First-principles data

tetragonal Ni2GeSi3 (P4/nmm) by r2SCAN => total moment μ_tot 0.00 μB per formula unit